r2SCAN+rVV10 run on tetragonal barium titanate (100)/orthorhombic AgCu2PS4(010) stack finished: shortest interatomic distance across the interface = 1.92 angstrom
r2SCAN+rVV10 run on cubic NiMnSb(100)/cubic rubidium hydride (100) stack finished: shortest interatomic distance across the interface = 1.60 angstrom, interface dipole potential step ΔV = 2.59 eV